First-principles data

[r2SCAN+rVV10] AgCuZnSnTe4 [I-4], at 300 K: cubic forces at classical thermal displacements percent of harmonic = 23, four phonon percent of heat carrying phonons scattering = 23, tunnelling percent of conductivity = 2
[r2SCAN] Ca2ZnSnO5 [Cmc21], at 300 K: cubic forces at classical thermal displacements percent of harmonic = 17, four phonon percent of heat carrying phonons scattering = 6, tunnelling percent of conductivity = 10
[r2SCAN] Na5AuO4 [C2/m], at 300 K: cubic forces at classical thermal displacements percent of harmonic = 21, four phonon percent of heat carrying phonons scattering = 8, tunnelling percent of conductivity = 4
[r2SCAN] LiB6C [Amm2, #38], at 300 K: cubic forces at classical thermal displacements percent of harmonic = 12, four phonon percent of heat carrying phonons scattering = 4, tunnelling percent of conductivity = 1
[r2SCAN] Ho4Na5Si4O16F [I-4, #82], at 300 K: cubic forces at classical thermal displacements percent of harmonic = 14, tunnelling percent of conductivity = 29
[r2SCAN+U] Sr4Mn3O10 [Cmce], at 600 K: cubic forces at classical thermal displacements percent of harmonic = 20, four phonon percent of heat carrying phonons scattering = 22, tunnelling percent of conductivity = 50
[r2SCAN] beta-lithium phosphate, at 600 K: cubic forces at classical thermal displacements percent of harmonic = 21, four phonon percent of heat carrying phonons scattering = 12, tunnelling percent of conductivity = 10
[r2SCAN] lanthanum disulfide [Pnma, #62], at 300 K: cubic forces at classical thermal displacements percent of harmonic = 17, four phonon percent of heat carrying phonons scattering = 5, tunnelling percent of conductivity = 7
[r2SCAN] K3GaO3 [C2/m], at 300 K: cubic forces at classical thermal displacements percent of harmonic = 21, four phonon percent of heat carrying phonons scattering = 15, tunnelling percent of conductivity = 25
[r2SCAN] Ga2O3 [Pbcn], at 600 K: cubic forces at classical thermal displacements percent of harmonic = 19, four phonon percent of heat carrying phonons scattering = 9, tunnelling percent of conductivity = 20
[r2SCAN] ZnCuYAs2 [P3m1, #156], at 300 K: cubic forces at classical thermal displacements percent of harmonic = 22, four phonon percent of heat carrying phonons scattering = 19, tunnelling percent of conductivity = 5
[r2SCAN] ordered Mg2Ge0.5Si0.5 [P4/mmm, #123], at 300 K: cubic forces at classical thermal displacements percent of harmonic = 19, four phonon percent of heat carrying phonons scattering = 7, tunnelling percent of conductivity = 3
[r2SCAN] ZrCaGeO5 [P-1, #2], at 300 K: cubic forces at classical thermal displacements percent of harmonic = 15, four phonon percent of heat carrying phonons scattering = 13, tunnelling percent of conductivity = 20
[r2SCAN] ordered Ba0.5Ca0.5P2O6 [P2_1/c, #14], at 300 K: cubic forces at classical thermal displacements percent of harmonic = 13
[r2SCAN] Ni3N [P6322], at 300 K: cubic forces at classical thermal displacements percent of harmonic = 23, four phonon percent of heat carrying phonons scattering = 13, tunnelling percent of conductivity = 3
[r2SCAN] GeRuS [Pmn2_1, #31], at 300 K: cubic forces at classical thermal displacements percent of harmonic = 12, four phonon percent of heat carrying phonons scattering = 3, tunnelling percent of conductivity = 0.00
[r2SCAN] Tb2CuGe4O12 [P-1], at 600 K: cubic forces at classical thermal displacements percent of harmonic = 21, four phonon percent of heat carrying phonons scattering = 24, tunnelling percent of conductivity = 26
[r2SCAN] AlSrGeH [P3m1, #156], at 600 K: cubic forces at classical thermal displacements percent of harmonic = 27, tunnelling percent of conductivity = 2
[r2SCAN+U] Sr2NiB2O6 [C2/m, #12], at 300 K: cubic forces at classical thermal displacements percent of harmonic = 14, four phonon percent of heat carrying phonons scattering = 7, tunnelling percent of conductivity = 8
[r2SCAN+U] BaNi(SO4)2 [C2/m], at 300 K: cubic forces at classical thermal displacements percent of harmonic = 13
[r2SCAN] TlBS3 [P21/c], at 300 K: cubic forces at classical thermal displacements percent of harmonic = 16, four phonon percent of heat carrying phonons scattering = 20, tunnelling percent of conductivity = 27
[r2SCAN] cesium magnesium fluoride [Pm-3m, #221], at 300 K: cubic forces at classical thermal displacements percent of harmonic = 19, four phonon percent of heat carrying phonons scattering = 9, tunnelling percent of conductivity = 9
[r2SCAN+U] MgMnSiO4 [Pnma], at 600 K: cubic forces at classical thermal displacements percent of harmonic = 20, four phonon percent of heat carrying phonons scattering = 12, tunnelling percent of conductivity = 21
[r2SCAN] monoclinic cobalt monogermanide, at 600 K: cubic forces at classical thermal displacements percent of harmonic = 25, four phonon percent of heat carrying phonons scattering = 9, tunnelling percent of conductivity = 18